DFT results

According to r²SCAN, Br4 Cl2 Rb2 Tc1 in I4/mmm has a cell volume V of 542.7 Å³ and a number of atoms in the cell of 18.

According to GGA-PBE, Au1 In1 Sb2 in P3m1 has a cell volume V of 131.2 Å³ and a number of atoms in the cell of 4.

According to r²SCAN+U, As1 Ca1 Cr4 Li1 Mg4 O24 Si5 in C2 has a cell volume V (160 atoms) of 1618 Å³ and a volume per atom of 10.11 Å³.

According to PET-OMat-S (machine-learned potential), Ga2 Ge1 La1 Si1 in P3m1 has a cell volume V (5 atoms) of 113.6 Å³ and a volume per atom of 22.73 Å³.

At the GGA-PBEsol level, Ge1 Ir1 Pt1 Si1 in Pmn2₁ shows a cell volume V (8 atoms) of 120.2 Å³ and a volume per atom of 15.02 Å³.

At the LDA level, ordered InSb₀.₇₅P₀.₂₅ in P4̄3m shows a cell volume V of 249.2 Å³ and a number of atoms in the cell of 8.

According to PBE+D3(BJ), ordered Rb₃P₀.₅As₀.₅ in P6̄m2 has a cell volume V (8 atoms) of 333.0 Å³.

According to PET-MAD-S 1.6 (machine-learned potential), B1 Ga3 P4 in Amm2 has a cell volume V of 286.3 Å³ and a number of formula units Z of 2.

According to PBE+D3(BJ), Au1 Se1 in P6₃/mmc has a cell volume V of 83.48 Å³ and a number of atoms in the cell of 4.

At the HSE06 level, Ge3 O12 Te2 in R3̄ shows a cell volume V (hexagonal axes, 102 atoms) of 1445 Å³ and a volume per atom of 14.17 Å³.

According to r²SCAN, Cd1 Cu3 O12 Ti4 in Im3̄ has a cell volume V of 402.8 Å³, a number of atoms in the cell of 40 and a volume per atom of 10.07 Å³.

At the r²SCAN level, Ba7Sr4Ca in P-3m1 shows a cell volume V (Z = 1) of 715.8 Å³.